Formula	Symmetry	Case	Functional	Result
NbVB₃	Cmcm	-	r²SCAN+DMFT at 600 K with a fixed double counting	magnetic ions' share of the states at the poorer edge of the gap by DMFT, taken as 0 if there is no gap or a wide band sets it 0.00 %; electronic heat capacity coefficient by DMFT 4.75 mJ/(mol K²)
GaTi₄N₃	P6₃/mmc	-	r²SCAN, harmonic	ratio of the lowest phonon gap's upper edge to its lower (1 if there is no gap) by r2SCAN 1.23; zero-point energy by r2SCAN 68.6 meV per atom; vibrational entropy at 298 K by r2SCAN 137.6 J/(mol K)
Fe₆GaGe	P4/mmm	-	DFT (r2SCAN)	isochoric heat capacity (50 K) 30.4 J/(mol K); isochoric heat capacity (100 K) 103.2 J/(mol K); isochoric heat capacity (200 K) 165.6 J/(mol K); isochoric heat capacity (298 K) 183.2 J/(mol K); isochoric heat capacity (600 K) 195.2 J/(mol K); isochoric heat capacity (1000 K) 197.6 J/(mol K)
CuAu14Sb	Amm2	-	DFT (r2SCAN)	energy above hull 51 meV/atom; cohesive energy 3.36 eV/atom; states at Fermi level 0.33 per eV per atom; unenhanced Sommerfeld coefficient 12.3 mJ/(mol K²); density 17.32 g/cm³; formation energy with spin-orbit coupling 0.039 eV/atom
Ca2Ni3Ir	R-3m	-	DFT (r2SCAN)	energy above hull 0.0 meV/atom; cohesive energy 4.48 eV/atom; states at Fermi level 0.52 per eV per atom; unenhanced Sommerfeld coefficient 7.38 mJ/(mol K²); density 7.93 g/cm³; formation energy with spin-orbit coupling -0.274 eV/atom
Li₄Pt₂AlGe	P-4m2	-	DFT (r2SCAN)	energy above hull 14 meV/atom; cohesive energy 3.84 eV/atom; states at Fermi level 0.31 per eV per atom; unenhanced Sommerfeld coefficient 5.92 mJ/(mol K²); density 7.94 g/cm³; formation energy with spin-orbit coupling -0.684 eV/atom
CaFeTa₂N₄	Cmcm	-	DFT (r2SCAN)	energy above hull 123 meV/atom; cohesive energy 6.32 eV/atom; states at Fermi level 0.09 per eV per atom; unenhanced Sommerfeld coefficient 1.76 mJ/(mol K²); density 9.57 g/cm³; formation energy with spin-orbit coupling -1.091 eV/atom
Gd₃Tl₅	Cmcm	-	DFT (r2SCAN)	energy above hull 0.0 meV/atom; cohesive energy 3.21 eV/atom; states at Fermi level 0.53 per eV per atom; unenhanced Sommerfeld coefficient 10.00 mJ/(mol K²); density 11.4 g/cm³; formation energy with spin-orbit coupling -0.457 eV/atom
PdHf₂O₆	P321	-	PET-MAD, harmonic, on a structure that the potential relaxed and DFT didn't	ratio of the lowest phonon gap's upper edge to its lower (1 if there is no gap) by a learned potential 1.04; zero-point energy by a learned potential 68.2 meV per atom; vibrational entropy at 298 K by a learned potential 171.0 J/(mol K)
Rb₂SiS₃	C2/m	-	r²SCAN+rVV10	isochoric heat capacity (50 K) 57.0 J/(mol K); isochoric heat capacity (100 K) 91.8 J/(mol K); isochoric heat capacity (200 K) 121.2 J/(mol K); isochoric heat capacity (298 K) 133.8 J/(mol K); isochoric heat capacity (600 K) 145.2 J/(mol K); isochoric heat capacity (1000 K) 148.2 J/(mol K)
HfPdZn₂	F-43m	(110) surface, t_film = 4.4 Å	PBEsol+DMFT	electronic heat capacity coefficient γ 7.984 mJ/(mol K²)
NaMn₃(CO₃)₄	R32	-	r²SCAN+U	energy above hull 19 meV/atom; states at Fermi level 0.25 per eV per atom; unenhanced Sommerfeld coefficient 12.0 mJ/(mol K²); density 3.32 g/cm³
Ca₅Zn₂Bi₅	C2/m	-	r²SCAN+rVV10	energy above hull 119 meV/atom; cohesive energy 2.97 eV/atom; states at Fermi level 0.35 per eV per atom; unenhanced Sommerfeld coefficient 10.0 mJ/(mol K²); density 6.57 g/cm³; formation energy with spin-orbit coupling -0.682 eV/atom
Zr₂VCu₃	P4/mmm	-	PBEsol+DMFT	electronic heat capacity coefficient γ 26.058 mJ/(mol K²)
Ti₂MnPt	P4/mmm	-	DFT (r2SCAN)	energy above hull 21 meV/atom; cohesive energy 5.18 eV/atom; states at Fermi level 0.60 per eV per atom; unenhanced Sommerfeld coefficient 5.68 mJ/(mol K²); density 10.06 g/cm³; formation energy with spin-orbit coupling -0.605 eV/atom
CaSn₄Te₅	Immm	-	r²SCAN+rVV10	vibrational entropy (50 K) 101 J/(mol K); vibrational entropy (100 K) 233 J/(mol K); vibrational entropy (200 K) 393 J/(mol K); vibrational entropy (298 K) 490 J/(mol K); vibrational entropy (600 K) 663 J/(mol K); vibrational entropy (1000 K) 790 J/(mol K)
CeCuAl₃	I4mm	-	DFT (r2SCAN)	energy above hull 0.0 meV/atom; cohesive energy 4.22 eV/atom; states at Fermi level 0.36 per eV per atom; unenhanced Sommerfeld coefficient 4.30 mJ/(mol K²); density 4.98 g/cm³
CeCuSn	P6₃mc	-	DFT (r2SCAN)	energy above hull 0.0 meV/atom; cohesive energy 4.32 eV/atom; states at Fermi level 0.05 per eV per atom; unenhanced Sommerfeld coefficient 0.33 mJ/(mol K²); density 7.53 g/cm³; formation energy with spin-orbit coupling -0.605 eV/atom
Y2Co5B4	Fmmm	-	DFT (r2SCAN)	energy above hull 24 meV/atom; cohesive energy 5.60 eV/atom; states at Fermi level 0.29 per eV per atom; unenhanced Sommerfeld coefficient 7.5 mJ/(mol K²); density 6.96 g/cm³
CaLaCuAu	F-43m	-	DFT (r2SCAN)	energy above hull 60 meV/atom; cohesive energy 3.81 eV/atom; states at Fermi level 0.70 per eV per atom; unenhanced Sommerfeld coefficient 6.56 mJ/(mol K²); density 7.54 g/cm³; formation energy with spin-orbit coupling -0.492 eV/atom
Dy₃GaS₆	Cmc2₁	-	DFT (r2SCAN)	isochoric heat capacity (50 K) 63 J/(mol K); isochoric heat capacity (100 K) 138 J/(mol K); isochoric heat capacity (200 K) 207 J/(mol K); isochoric heat capacity (298 K) 228 J/(mol K); isochoric heat capacity (600 K) 244 J/(mol K); isochoric heat capacity (1000 K) 247 J/(mol K)
CrS2	R3m	-	r²SCAN+rVV10	isochoric heat capacity (50 K) 6.9 J/(mol K); isochoric heat capacity (100 K) 25.2 J/(mol K); isochoric heat capacity (200 K) 52.5 J/(mol K); isochoric heat capacity (298 K) 63.0 J/(mol K); isochoric heat capacity (600 K) 71.7 J/(mol K); isochoric heat capacity (1000 K) 73.8 J/(mol K)
Ni₉GaB₈	Cmcm	-	DFT (r2SCAN)	energy above hull 26 meV/atom; cohesive energy 5.48 eV/atom; states at Fermi level 0.45 per eV per atom; unenhanced Sommerfeld coefficient 19.1 mJ/(mol K²); density 7.46 g/cm³
Sc4Os3Ru3Co2	R-3m	1 + 1 superlattice	PBEsol+DMFT	electronic heat capacity coefficient γ 32.10 mJ/(mol K²)